With BEEF-vdW, we obtain for chalcopyrite AgAlTe₂ a cell volume V of 514.7 Å³ and a number of atoms in the cell of 16.
Calculations on ScTiSn in P4/nmm, No. 129 with r²SCAN+rVV10 yield a cell volume V of 128.5 Å³ and a number of formula units Z of 2.
With PET-OMat-S (machine-learned potential), we obtain for MgCd₃S₂Se₂ in R3m, No. 160 a cell volume V (hexagonal axes) of 653.2 Å³, a number of formula units Z of 3 and a volume per atom of 27.22 Å³.
With GGA-PBEsol, we obtain for Sr₂BiVO₆ in P4/mmm, No. 123 (remark: not the ground state) a cell volume V (10 atoms) of 139.3 Å³.
Calculations on CoTi₂WN₅ in P-1, No. 2 with r²SCAN yield a cell volume V (18 atoms) of 189.7 Å³.
Calculations on KRb₂CuO₂ in I4/mmm, No. 139 with SevenNet-l3i5 (machine-learned potential) yield a cell volume V of 291.4 Å³, a number of formula units Z of 2 and a volume per atom of 24.28 Å³.
Calculations on Li₂GeS₃ in Imm2, No. 44 with GGA-PBEsol yield a cell volume V of 237.7 Å³ and a number of atoms in the cell of 12.
Calculations on KBiHf₂O₆ in P4/mmm, No. 123 with PET-OMat-S (machine-learned potential) yield a cell volume V of 139.8 Å³, a number of atoms in the cell of 10 and a volume per atom of 13.98 Å³.
With PBE+D3, we obtain for tetragonal CsPb₂Br₅ a cell volume V (Z = 4) of 1089 Å³.
Calculations on Na₂Be₂PAs in P-6m2, No. 187 with PET-OMat-S (machine-learned potential) yield a cell volume V of 109.1 Å³ and a number of formula units Z of 1.
Calculations on CuSO₄·5H₂O in P-1, No. 2 with HSE06+D3 yield a cell volume V (42 atoms) of 354.9 Å³ and a volume per atom of 8.450 Å³.
Calculations on Pd₂S₃ in Cmcm, No. 63 with r²SCAN+rVV10 yield a cell volume V of 399.4 Å³ and a number of formula units Z of 4.